Simulation summary

When the neutral S_Te defect (site 1 of 2) in ordered LiInS0.5Te1.5 [C2, no. 5] (32-atom cell, μi = μi(pure element)) is calculated with DFT-r2SCAN, the formation energy E_f is -0.49 eV. When the neutral S_Hg defect in HgS [P42/mnm, no. 136] (mercury-rich, 32 atoms/cell) is calculated with r2SCAN+D4 (remark: doubtful: it includes the strain energy of another functional's geometry), the formation energy E_f is 2.44 eV. We ran DFT-PBEsol on the neutral Va_Ni defect in Hf2NiAl3 [P63/mmc, no. 194] (36-atom cell, μi = μi(pure element)) and found that its formation energy E_f is 2.73 eV. When the neutral Va_Ir defect (site 1 of 3) in Ta3Ir5 [Cmmm, no. 65] (iridium-rich, 32 atoms/cell) is calculated with r2SCAN+SOC (remark: doubtful: it includes the strain energy of another functional's geometry), the formation energy E_f is 2.20 eV. We ran DFT-r2SCAN on the neutral Va_N defect in ScHf3N4 [Pm-3m, no. 221] (N-rich chemical potentials) and found that its formation energy E_f is 3.59 eV. We ran r2SCAN+D3(BJ) on the neutral Va_S defect in a sheet of Hf3S2SeTe3 (36-atom cell, μi = μi(pure element)) and found that its formation energy E_f is 4.58 eV. We ran DFT-r2SCAN on the neutral Va_Se defect in CdAl4P4Se [R3m, no. 160] (Se-rich chemical potentials) and found that its formation energy E_f is 2.21 eV. When the neutral Va_As defect (site 5 of 5) in ordered InP0.375As0.625 [R3m, no. 160] (48-atom cell, μi = μi(pure element)) is calculated with DFT-r2SCAN (remark: doubtful), the formation energy E_f is 2.74 eV.